| compound | symmetry | system | theory | remark | defect formation energy ΔH_D,q (q = -3, E_F = E_V) [eV] | defect formation energy ΔH_D,q (q = -4, E_F = E_V) [eV] | defect formation energy ΔH_D,q (q = -5, E_F = E_V) [eV] |
|---|---|---|---|---|---|---|---|
| CuNb3O8 | P21/c | Nb vacancy, site 4e at 0.25 0.75 0.42, in the growth that favours it most | r2SCAN with HSE06 band edges | further charges may be stable | 2.83 | 3.15 | 4.24 |